{"compound": "DyIrGe", "space_group": "Pnma", "method": "r²SCAN", "real part of the dielectric function at 633 nm": 6.3, "imaginary relative permittivity (2nk) at 633 nm": 13}
{"compound": "Zr5Ge2Te", "space_group": "I4/mcm", "method": "r²SCAN", "real part of the dielectric function at 633 nm": 3.1, "imaginary relative permittivity (2nk) at 633 nm": 18}
{"compound": "SrYAu2Ge2", "space_group": "P-3m1", "method": "r²SCAN", "real part of the dielectric function at 633 nm": -5.2, "imaginary relative permittivity (2nk) at 633 nm": 11}
{"compound": "Ca2Pd3AgSn4", "space_group": "P-4m2", "method": "r²SCAN", "real part of the dielectric function at 633 nm": -12, "imaginary relative permittivity (2nk) at 633 nm": 8.9}
{"compound": "YPt2Cu", "space_group": "P4/mmm", "method": "r²SCAN", "real part of the dielectric function at 633 nm": -1.7, "imaginary relative permittivity (2nk) at 633 nm": 31}
{"compound": "Mg2PdIn", "space_group": "P63/mmc", "method": "r²SCAN", "real part of the dielectric function at 633 nm": -7.1, "imaginary relative permittivity (2nk) at 633 nm": 20}
{"compound": "AgAu3", "space_group": "Cmmm", "method": "r²SCAN", "real part of the dielectric function at 633 nm": -12, "imaginary relative permittivity (2nk) at 633 nm": 1.5}
{"compound": "MoMnRuAl", "space_group": "F-43m", "method": "r²SCAN", "real part of the dielectric function at 633 nm": 3.7, "imaginary relative permittivity (2nk) at 633 nm": 29}
{"compound": "Mg5Bi", "space_group": "Pmmn", "method": "r²SCAN", "real part of the dielectric function at 633 nm": -23, "imaginary relative permittivity (2nk) at 633 nm": 21}
{"compound": "Pd15Cu4Au", "space_group": "P4/mmm", "method": "r²SCAN", "real part of the dielectric function at 633 nm": -13, "imaginary relative permittivity (2nk) at 633 nm": 18}
{"compound": "Ba3Ga4Ge2", "space_group": "C2/m", "method": "r²SCAN", "real part of the dielectric function at 633 nm": 5.4, "imaginary relative permittivity (2nk) at 633 nm": 17}
{"compound": "Zr2Te3", "space_group": "C2/m", "method": "r²SCAN+rVV10", "real part of the dielectric function at 633 nm": 1.9, "imaginary relative permittivity (2nk) at 633 nm": 8.5}